First-principles data

## IrSi3As2 (P1, no. 1), 300 K
r2SCAN meta-GGA results
force from third-order IFCs as % of that from second-order IFCs at classical thermal displacements: 14
% of heat-carrying phonon scattering from 4ph processes: 3
percentage of κ_lat carried by phonon coherences: 0.00

## PdSnS (Pca2_1, no. 29), 600 K
r2SCAN meta-GGA results
force from third-order IFCs as % of that from second-order IFCs at classical thermal displacements: 24
% of heat-carrying phonon scattering from 4ph processes: 8
percentage of κ_lat carried by phonon coherences: 2

## MnInCr2O6 (P1, no. 1), 600 K
r²SCAN+U results
force from third-order IFCs as % of that from second-order IFCs at classical thermal displacements: 21
% of heat-carrying phonon scattering from 4ph processes: 5
percentage of κ_lat carried by phonon coherences: 11

## MgGaVO4 (P4_122, no. 91), 300 K
r²SCAN+U results
force from third-order IFCs as % of that from second-order IFCs at classical thermal displacements: 16
% of heat-carrying phonon scattering from 4ph processes: 2
percentage of κ_lat carried by phonon coherences: 2

## GaAlO2 (R-3m, no. 166), 600 K
r2SCAN meta-GGA results
remark: These force constants put the top of the spectrum at 736 cm⁻¹, where frozen waves give 822, so the fit is doubtful
force from third-order IFCs as % of that from second-order IFCs at classical thermal displacements: 18
% of heat-carrying phonon scattering from 4ph processes: 22
percentage of κ_lat carried by phonon coherences: 2

## PdCrO4 (Cmmm, no. 65), 600 K
r2SCAN meta-GGA results
force from third-order IFCs as % of that from second-order IFCs at classical thermal displacements: 18
% of heat-carrying phonon scattering from 4ph processes: 8
percentage of κ_lat carried by phonon coherences: 2

## D022 VPd3 (I4/mmm, no. 139), 300 K
r2SCAN meta-GGA results
force from third-order IFCs as % of that from second-order IFCs at classical thermal displacements: 16
% of heat-carrying phonon scattering from 4ph processes: 7
percentage of κ_lat carried by phonon coherences: 2

## Cs2SrPuO6 (Fm-3m, no. 225), 300 K
r2SCAN meta-GGA results
force from third-order IFCs as % of that from second-order IFCs at classical thermal displacements: 16
% of heat-carrying phonon scattering from 4ph processes: 12
percentage of κ_lat carried by phonon coherences: 5

## BaCaMgSbP (Cmc2_1, no. 36), 300 K
r²SCAN+rVV10 results
force from third-order IFCs as % of that from second-order IFCs at classical thermal displacements: 18
% of heat-carrying phonon scattering from 4ph processes: 4
percentage of κ_lat carried by phonon coherences: 4

## Rb3Fe2S4 (Pnma, no. 62), 300 K
r²SCAN+rVV10 results
force from third-order IFCs as % of that from second-order IFCs at classical thermal displacements: 24
% of heat-carrying phonon scattering from 4ph processes: 9
percentage of κ_lat carried by phonon coherences: 18

## Ba3CoRu2O9 (P-3m1), at 300 K
r²SCAN+U results
force from third-order IFCs as % of that from second-order IFCs at classical thermal displacements: 17
% of heat-carrying phonon scattering from 4ph processes: 4
percentage of κ_lat carried by phonon coherences: 7

## Ba3LaInSe6 (R-3c, no. 167), 300 K
r²SCAN+rVV10 results
force from third-order IFCs as % of that from second-order IFCs at classical thermal displacements: 19
% of heat-carrying phonon scattering from 4ph processes: 6
percentage of κ_lat carried by phonon coherences: 17

## KH2PO3S (Cm), at 300 K
r2SCAN meta-GGA results
force from third-order IFCs as % of that from second-order IFCs at classical thermal displacements: 17
% of heat-carrying phonon scattering from 4ph processes: 26
percentage of κ_lat carried by phonon coherences: 21

## demicheleite-(I) (BiSI) (Pnma), at 300 K
r²SCAN+rVV10 results
force from third-order IFCs as % of that from second-order IFCs at classical thermal displacements: 18
% of heat-carrying phonon scattering from 4ph processes: 16
percentage of κ_lat carried by phonon coherences: 6

## Y2GeO5 (yttrium oxyorthogermanate) (Pnma, no. 62), 600 K
r2SCAN meta-GGA results
force from third-order IFCs as % of that from second-order IFCs at classical thermal displacements: 20
% of heat-carrying phonon scattering from 4ph processes: 6
percentage of κ_lat carried by phonon coherences: 17

## NiSnF6 (R-3, no. 148), 300 K
r²SCAN+U results
force from third-order IFCs as % of that from second-order IFCs at classical thermal displacements: 19
% of heat-carrying phonon scattering from 4ph processes: 12
percentage of κ_lat carried by phonon coherences: 4